Simulation summary

When Ba3SrCa2 (P4/mmm) is calculated with r²SCAN, the atomization energy per atom is 1.97 eV per atom and the ρ is 2.83 g/cm³.
When trigonal Rb$_2$MgNiH$_6$ (No. 164) is calculated with r²SCAN, the atomization energy per atom is 2.45 eV per atom and the ρ is 2.85 g/cm³.
When orthorhombic Ti$_5$VNi$_4$ (No. 51) is calculated with r²SCAN, the atomization energy per atom is 4.96 eV per atom and the ρ is 6.34 g/cm³.
When tetragonal LaPuCd$_2$As$_2$O$_2$ (No. 99) is calculated with r²SCAN, the atomization energy per atom is 4.46 eV per atom, the ρ is 8.07 g/cm³ and the ΔH$_f$ (incl. SOC) is -1.854 eV per atom.
When monoclinic Ba$_6$Au$_2$O (No. 14) is calculated with r²SCAN, the atomization energy per atom is 3.39 eV per atom, the ρ is 5.87 g/cm³ and the ΔH$_f$ (incl. SOC) is -0.956 eV per atom.
We ran r2SCAN+rVV10 on monoclinic Cs$_3$ScU$_2$Te$_6$ (No. 12) and found that its atomization energy per atom is 4.12 eV per atom, its ρ is 5.92 g/cm³ and its ΔH$_f$ (incl. SOC) is -1.296 eV per atom.
When monoclinic Cs$_3$As$_2$S$_4$ (No. 15) is calculated with r2SCAN+rVV10, the atomization energy per atom is 3.22 eV per atom and the ρ is 3.67 g/cm³.
We ran r2SCAN+rVV10 on monoclinic Cs$_2$CrNp$_2$Se$_6$ (No. 12) and found that its atomization energy per atom is 4.33 eV per atom and its ρ is 5.83 g/cm³.